DFT results

## orthorhombic HfCs2O3 [Pnma], (001) face
r2SCAN+rVV10 results
specific surface energy: 0.30 J/m2

## rhombohedral HfBaAs2 [R-3m], (11-20) face, film thickness 8.0 Å
r2SCAN results
specific surface energy: 0.75 J/m2